First-principles data

## Ba2WS5 in I4mm
r²SCAN+rVV10 results
phonon entropy Sph(50 K): 44.8 J/(mol K)
phonon entropy Sph(100 K): 113.6 J/(mol K)
phonon entropy Sph(200 K): 216.8 J/(mol K)
phonon entropy Sph(298 K): 288.0 J/(mol K)
phonon entropy Sph(600 K): 420.8 J/(mol K)
phonon entropy Sph(1000 K): 521.6 J/(mol K)

## Cs2Cu2IrO6 in R-3m
r2SCAN meta-GGA results
E above hull: 76 meV atom⁻¹
cohesive energy: 4.04 eV per atom
density of states at the Fermi level: 0.38 per eV per atom
band value of the electronic specific heat coefficient: 10.0 mJ/(mol K²)
mass density: 6.24 g/cm³
spin-orbit-corrected formation energy per atom: -1.023 eV per atom